- delafossite silver aluminate (R-3m), n-type carriers: PBEsol on HSE06 bands density of states mass of all valleys at 300 K 0.65 m_e, effective density of states at 300 K 1.3 ×10¹⁹ per cm³, modelled Seebeck coefficient at 1e18 per cm3 at 300 K -390 μV/K, modelled highest power factor at 300 K 8.4 μW/(cm K²), electronic permittivity 5.10, static permittivity 9.7
- In7GaP8 (F-43m), holes: PBEsol on HSE06 bands + SOC density of states mass of all valleys at 300 K 0.93 m_e, effective density of states at 300 K 2.3 ×10¹⁹ per cm³, modelled Seebeck coefficient at 1e18 per cm3 at 300 K 450 μV/K, modelled highest power factor at 300 K 22 μW/(cm K²), electronic permittivity 9.50, static permittivity 12.4